Computed values

| Compound | Symmetry | System | Theory | Remark | Result |
|---|---|---|---|---|---|
| Ir1 Rh4 Y5 | P4/mmm, tetragonal | - | r2SCAN | - | free-carrier plasma energy without interband screening 3.95 eV; lowest unscreened intraband plasma energy over electric-field directions 3.74 eV; ħω of the lowest plasmon 10.62 eV; plasmonic quality factor −ε_1/ε_2 at 633 nm 0.64; solar absorptance at zero transmittance 39 %; VLT (10 nm film) 47 % |
| Cd2TeSe | P-4m2 | interstitial Te | r2SCAN+rVV10 with HSE06 band edges | - | N_unpaired (q = +2) 0.00; N_unpaired (q = +1) 1; N_unpaired (q = 0) 0.00 |
| Ca1 Sc1 Zn4 | Pmmm, orthorhombic | biaxial ε_∥ = -1%, (001) plane | r2SCAN | - | V/N 18.5 Å³/atom |
| C1 Ir1 Pt1 Y2 | P4/mmm, tetragonal | - | r2SCAN | - | ε_2^inter(3 eV) 10; ε_2^inter(5 eV) 6.8 |
| Cd2 Hg1 Se2 Te1 | Cm, monoclinic | point defect P_Se (next to 2 Cd and 2 Hg), substituted fraction x = 1/12 | LDA | doubtful: it includes the strain energy of another functional's geometry | substitution energy 1.46 eV |
| F1 H1 Hg1 O1 | P212121, orthorhombic | - | r2SCAN | without LO-TO splitting | maximum zone-center phonon frequency (no LO-TO splitting) 2816 cm-1 |
| Cu2 La2 O5 | P-1, triclinic | - | r2SCAN | - | Pugh's ductility index (B/G) 2.35; longitudinal sound velocity 5.73 km/s; speed of sound (transverse waves) 2.99 km/s; Debye velocity 3.34 km/s; θ_Debye 424 K; minimum lattice thermal conductivity κ_min 1.2 W/m·K |
| TeSe2 | C2 | -2% uniaxial strain along [010] | HSE06+D3 | - | calculated smallest direct gap 1.760 eV; strain energy E_s 0.539 meV atom⁻¹; σ (uniaxial, tension positive) -0.263 GPa |